Simulation summary

Cs3 F9 Rb2 V1 (#2) by r2SCAN+U -> V local moment 0.79 μ_B
Mg2MnSc3S8 (C2/m) by DFT-r2SCAN -> Mn local moment 3.76 μ_B
S3 V1 Y1 (#62) by DFT-r2SCAN -> V local moment 1.74 μ_B
Ba2 Ce1 Nb1 O6 (#12) by r2SCAN+U -> Ce local moment 0.93 μ_B
alpha-VO(SO$_4$) (#85) by r2SCAN+U+rVV10 -> V local moment 0.73 μ_B
Br6 Ce1 In1 Mg1 (#163) by r2SCAN+U -> Ce local moment 1.01 μ_B
Cr2 Hf1 Se6 Tl3 (#12) by DFT-r2SCAN -> Cr local moment 3.13 μ_B, Hf local moment 0.04 μ_B
Ge1 Ni2 Zr1 (#194) by DFT-r2SCAN -> Ni local moment 0.12 μ_B
ScHfCuZn (F-43m) by DFT-r2SCAN -> Sc local moment 0.22 μ_B, Hf local moment 0.22 μ_B, Cu local moment 0.06 μ_B
Cr5 Se6 (#163) by DFT-r2SCAN -> Se local moment -0.13 μ_B